Task: estimate the PET-MAD-S 1.6 (machine-learned potential) result for Sc2Se (P63/mmc).
Answer: volume of the unit cell 136.7 Å³ and number of formula units Z 2

Q: What does r²SCAN give for MgHgGe2As4 (C2)?
A: The volume of the unit cell is 399.5 Å³, the number of atoms in the cell is 16 and the volume per atom is 24.97 Å³.